DFT results

Compound  Space group  Theory  Result
Mg1 S1 Se2 Te2 Zn4  #8  vdW-DF-C09  cell volume 492.9 Å³; number of formula units Z 2
Co5 Mn1  #65  r2SCAN  unit cell volume 136.2 Å³; number of formula units Z 2; volume per atom 11.35 Å³
Ag1 Cu1 Si1 Te4 Zn1  #82  PET-OMat-S (machine-learned potential)  cell volume V (Z = 2) 463.9 Å³
Al2 Se1 Te2  #9  r2SCAN+rVV10  unit cell volume 598.4 Å³; number of formula units Z 4
C3 Mo3 Ti2 W1  #156  HSE06  cell volume V (Z = 1) 110.6 Å³
Ca4 Cd3 Pb1  #139  r2SCAN  cell volume (16 atoms) 450.6 Å³
As5 Ba8 I1  #82  r2SCAN+rVV10  volume of the unit cell 1006 Å³; number of atoms in the cell 28
Pb2 Se3  #166  rVV10  unit cell volume (hexagonal axes) 434.0 Å³; number of atoms in the cell 15